lanthanum zirconium arsenide LaZrAs in P4/nmm by SCAN → ΔEf -1.10 eV/atom
F2OPt in Pca21, fluorine vacancy (V_{F}), Wyckoff 4a, (x, y, z) = (0.15, 0.38, 0.12), μi fixed by the compound's decomposition products by r²SCAN+rVV10 with HSE06 band edges (remark: further charges may be stable) → midgap formation energy 0.43 eV
indium neptunium vanadium chloride InNpVCl6 in P-31c by r²SCAN+U → energy above the convex hull 60 meV per atom, calculated density 3.65 g/cm³
Ba4Pd intermetallic in I4/mmm by r²SCAN+rVV10 → energy above the convex hull 8 meV per atom, atomisation energy per atom 2.92 eV/atom, DOS at the Fermi level 0.62 per eV per atom, calculated density 4.10 g/cm³
YNaSSe in Cmmm by r²SCAN+SOC → ΔEf -1.97 eV/atom
S6Sb3Y in P21/m by r²SCAN+rVV10 → electron effective mass me* along the b direction 0.35 mₑ, effective mass mn* for electrons 7° away from the c axis 0.55 mₑ, effective electron mass at 7° to the a* axis 2.7 mₑ
lithium molybdenum technetium oxide Li2MoTcO6 in R3 by r²SCAN+U → K0 149 GPa
Mg2AgGaSeO3 in Cm by r²SCAN → hole eff. mass (directional harmonic avg.) 1.893 mₑ, isotropic shear modulus μ (Hill approximation) 26.79 GPa, Young's modulus (Voigt–Reuss–Hill average) 73.11 GPa, Voigt-Reuss-Hill Poisson ratio ν_VRH 0.365, polycrystalline P-wave velocity 5.056 km s⁻¹
cesium rubidium indium bromide CsRbIn2Br6 in Cm by PET-OMAD-S+D3(BJ) (machine-learned potential) → ΔEf -1.40 eV/atom
PuNi4Au intermetallic in F-43m by r²SCAN → Pu-projected spin moment magnitude from a calculation with spin-orbit coupling 4.21 μ_B, Ni-projected spin moment magnitude from a calculation with spin-orbit coupling 0.44 μ_B, spin contribution to the total magnetic moment with SOC 3.06 μB per formula unit
protactinium manganese gallium germanide PaMn2GaGe in I4mm, (110) surface by r²SCAN → work function 3.86 eV
thallium calcium manganese chloride Tl3CaMn2Cl9 in P-3m1 by r²SCAN+U+rVV10 → Vzz(Ca) -0.48 ×10²¹ V/m², calcium electric field gradient (EFG) asymmetry parameter 0.00, magnitude of the Ca quadrupole coupling constant 0.477 MHz, highest nuclear quadrupole resonance frequency of calcium 0.102 MHz, Vzz(Mn) 0.178 ×10²¹ V/m², manganese electric field gradient (EFG) asymmetry parameter 0.00
ZrTa5Nb4 intermetallic in P4/mmm by r²SCAN → Vzz(Zr) -5.43 ×10²¹ V/m², zirconium electric field gradient (EFG) asymmetry parameter 0.00, magnitude of the Zr quadrupole coupling constant 23.1 MHz, highest nuclear quadrupole resonance frequency of zirconium 6.94 MHz
C14N2H6SeS in P1 by HSE06+D3(BJ) → calculated band-gap energy 2.17 eV
K2Se3 in Cmc21 by r²SCAN+rVV10 → bulk modulus divided by modulus of rigidity 1.65, P-wave velocity VP 3.21 km s⁻¹, vt 1.86 km s⁻¹, average acoustic velocity 2.06 km s⁻¹, characteristic Debye temperature Θ 198 K, κph,min 0.40 W/(m K)
Mn4Sn3 intermetallic in Pnma by r²SCAN → calculated band-gap energy 0.00 eV
CuAu-I-type platinum manganese by r²SCAN → net spin moment 0.00 Bohr magnetons per atom
C10H10O4Te2 in P-1, P = 0.5 GPa by r²SCAN+D3(BJ) → conduction-band effective mass 1.24 mₑ
hafnium zirconium titanium nitride Hf2Zr3TiN6 in C2/m by r²SCAN → shear modulus 162 GPa, modulus of elasticity in tension 404 GPa, Poisson's coefficient ν 0.25, calculated density 9.16 g/cm³, bulk modulus under hydrostatic loading 268 GPa, elastic anisotropy index Aᵁ 0.33
ScCu2 in I4/mmm by MS2 → ΔEf -0.24 eV/atom
Ti3GaC4 in Pm-3m by r²SCAN with the coupling to phonons → linear specific heat coefficient γel (r2SCAN, incl. any SOC correction) 6.51 mJ/(mol K²)
GeSc5Te4 in I4/m, (001) surface by r²SCAN → surface energy σ 0.44 J/m2
fcc Cu(111)/orthorhombic RuB2(100) by r²SCAN+rVV10 → work per unit area to separate the interface into two free surfaces 3.33 J/m2, smallest cross-interface atomic separation 2.04 Å, Φ(Cu) − Φ(RuB2) -0.292 eV
Nb2O12P3 in C2/c by r²SCAN → Curie point temperature 78 K, magnetic transition temperature (MFA) 162 K, Weiss temperature θW 162 K, width of the magnon spectrum 325 meV